First-principles data

Formula & Symmetry & System & Method & Valence band maximum below the vacuum level [eV] \\
\hline
trigonal CrMgRbF$_{6}$(11-20) surface & #149 & 7.8 Å thin film & PBEsol+U & 7.08 \\